DFT results

Task: estimate the vdW-DF-cx result for BaV₂O₆·H₂O (P2₁2₁2₁).
Answer: cell volume 643.7 Å³ and number of atoms in the cell 48